First-principles data

* BiAgNaBr5 [C2/c]: r2SCAN+rVV10 volume of the conventional unit cell (Z = 4) 999.0 Å³, volume per atom 31.22 Å³
* Mo3WS8 [P-6m2]: PET-OMat-S+D3(BJ) (machine-learned potential) volume of the conventional unit cell 210.2 Å³, number of formula units Z 1